PET-OMAD-S (machine-learned potential) predicts that cubic hafnium ruthenium germanide HfRu2Ge in Fm-3m, no. 225 has a lowest optical-branch frequency at the BZ center (negative for an imaginary mode) of 177.0 1/cm, an average linear CTE at 300 K of 7.055 10⁻⁶/K, a Grüneisen constant γ at 300 K of 1.793, a Cp(300 K) of 94.72 J/(mol K) and an entropy at 298.15 K of 122.76 J/(mol K). PET-OMAD-S (machine-learned potential) gives cubic Ta-W-Mo-Ru compound TaWMoRu in F-43m, no. 216 a lowest optical-branch frequency at the BZ center (negative for an imaginary mode) of 132.3 1/cm, an average linear CTE at 300 K of 6.612 10⁻⁶/K, a Grüneisen constant γ at 300 K of 2.083, a Cp(300 K) of 96.00 J/(mol K) and an entropy at 298.15 K of 136.80 J/(mol K).